Computed values

With r2SCAN+rVV10, we obtain for rhombohedral rubidium lead bismuth selenide RbPb2BiSe4 [R-3m, rhombohedral] a cell volume (hexagonal axes) of 736.1 Å³ and a number of atoms in the cell of 24.
Calculations on triclinic C7H6N4S3 [P-1, triclinic] with r2SCAN+D3(BJ) (remark: doubtful: the cell isn't fully relaxed) yield a unit-cell volume (Z = 2) of 473.7 Å³ and a volume per atom of 11.84 Å³.
With SevenNet-0+D3(BJ) (machine-learned potential), we obtain for rhombohedral ordered Sc0.8Al0.2N [R-3m, rhombohedral] a unit cell volume (hexagonal axes, 30 atoms) of 316.1 Å³.
With r2SCAN+rVV10, we obtain for rhombohedral nickel boride NiB4 [R-3m, rhombohedral] a conventional cell volume (hexagonal axes, 15 atoms) of 108.8 Å³.
With HSE06, we obtain for orthorhombic actinium germanide Ac5Ge8 [Fdd2, orthorhombic] a volume of the conventional unit cell (Z = 8) of 2914 Å³.
With r2SCAN+rVV10, we obtain for trigonal ZnIn2As2Te [P3m1, trigonal] a unit-cell volume (12 atoms) of 338.0 Å³.
Calculations on monoclinic ZrTi3Si2Ge2 [Pm, monoclinic] with PBE yield a volume of the conventional unit cell of 130.6 Å³, a number of formula units Z of 1 and a volume per atom of 16.32 Å³.
With LDA, we obtain for Au5NiP [P4/mmm] a cell volume V (7 atoms) of 113.1 Å³.
With r2SCAN+rVV10, we obtain for rhombohedral WB2S4 [R3m, rhombohedral] a conventional cell volume (hexagonal axes) of 327.2 Å³ and a number of formula units Z of 3.
With r2SCAN, we obtain for HgCu2Bi [Pmmn] a unit-cell volume (8 atoms) of 157.9 Å³.
With r2SCAN+SOC, we obtain for triclinic C4H24F12N12Zr2 [P-1, triclinic] (remark: doubtful: the cell may not be fully relaxed) a unit cell volume of 560.6 Å³ and a number of atoms in the cell of 54.
Calculations on orthorhombic cesium manganese oxide Cs2MnO3 [Cmce, orthorhombic] with r2SCAN+U yield a volume of the unit cell (48 atoms) of 1053 Å³.
With LDA, we obtain for YPd2Si2 [I4/mmm] a conventional cell volume of 162.5 Å³, a number of atoms in the cell of 10 and a volume per atom of 16.25 Å³.
With PBE, we obtain for tetragonal lead strontium titanium oxide PbSrTi2O6 [I-42m, tetragonal] a unit-cell volume (20 atoms) of 246.7 Å³.
With HSE06, we obtain for orthorhombic cesium rubidium tantalum sulfide Cs2RbTaS4 [Pnma, orthorhombic] a cell volume of 1165 Å³ and a number of atoms in the cell of 32.
Calculations on W2SSe3 [P3m1] with PBE+D3(BJ) yield a unit-cell volume of 115.3 Å³ and a number of atoms in the cell of 6.